Computed values

monoclinic C₁₀H₁₁BrO in P2₁; r2SCAN+rVV10; G 6.9 GPa; Young's modulus of elasticity 17.2 GPa; Poisson's ratio ν 0.24; crystal density 1.74 g cm⁻³; bulk modulus 10.9 GPa; universal elastic anisotropy (AU) 0.88
MnCu5Sn2 in Amm2; DFT (r2SCAN); G 42 GPa; Young's modulus of elasticity 113 GPa
BaMnCr2O8 in P-3m1; r2SCAN+U; G 24.2 GPa; Young's modulus of elasticity 64.3 GPa; Poisson's ratio ν 0.33; crystal density 3.70 g cm⁻³; bulk modulus 60.8 GPa; universal elastic anisotropy (AU) 0.82
hexagonal NaPO₃NH₃ in P6₃; DFT (r2SCAN); G 29.7 GPa; Young's modulus of elasticity 72.7 GPa; Poisson's ratio ν 0.23; crystal density 2.31 g cm⁻³; bulk modulus 40.5 GPa; universal elastic anisotropy (AU) 0.61
monoclinic BaTe₃O₈ in C2/c; DFT (r2SCAN); G 26.8 GPa; Young's modulus of elasticity 65.5 GPa; Poisson's ratio ν 0.22; crystal density 5.64 g cm⁻³; bulk modulus 34.9 GPa; universal elastic anisotropy (AU) 1.4
rhombohedral Ba₂BN₂Br in R3̄m; DFT (r2SCAN); G 11 GPa; Young's modulus of elasticity 30 GPa
Ti4CoPd3 in P4/mmm; DFT (r2SCAN); G 54.6 GPa; Young's modulus of elasticity 147 GPa; Poisson's ratio ν 0.35; crystal density 7.92 g cm⁻³; bulk modulus 157 GPa; universal elastic anisotropy (AU) 0.77
monoclinic Sc₂Fe₂Si₂C in C2/m; DFT (r2SCAN); G 90 GPa; Young's modulus of elasticity 225 GPa
YMn2Al2C in P4/mmm; DFT (r2SCAN); G 75.5 GPa; Young's modulus of elasticity 182 GPa; Poisson's ratio ν 0.21; crystal density 4.81 g cm⁻³; bulk modulus 103 GPa; universal elastic anisotropy (AU) 0.05
cubic BaW₃₁ in Fm3̄m; DFT-PBEsol; G 146 GPa; Young's modulus of elasticity 377 GPa
rhombohedral MgCN₂ in R3̄m; DFT (r2SCAN); G 31 GPa; Young's modulus of elasticity 85 GPa
trigonal Tl₂ReF₆ in P3̄m1; DFT (r2SCAN); G 11.3 GPa; Young's modulus of elasticity 30.6 GPa; Poisson's ratio ν 0.35; crystal density 7.87 g cm⁻³; bulk modulus 33.6 GPa; universal elastic anisotropy (AU) 0.22
tetragonal CeMn(AsO₄)₂ in I4̄m2; r2SCAN+U; G 46.4 GPa; Young's modulus of elasticity 124 GPa; Poisson's ratio ν 0.34; crystal density 5.06 g cm⁻³; bulk modulus 124 GPa; universal elastic anisotropy (AU) 1.5
monoclinic ZnTi₅N₆ in C2/m; DFT (r2SCAN); G 178 GPa; Young's modulus of elasticity 441 GPa; Poisson's ratio ν 0.24; crystal density 5.64 g cm⁻³; bulk modulus 279 GPa; universal elastic anisotropy (AU) 0.01
tetragonal SrMg₂SnSi in I4mm; DFT (r2SCAN); G 31.0 GPa; Young's modulus of elasticity 76.6 GPa; Poisson's ratio ν 0.24; crystal density 3.72 g cm⁻³; bulk modulus 48.2 GPa; universal elastic anisotropy (AU) 0.15
tetragonal SrMg₆Si₂ in P4/mmm; DFT (r2SCAN); G 34 GPa; Young's modulus of elasticity 82 GPa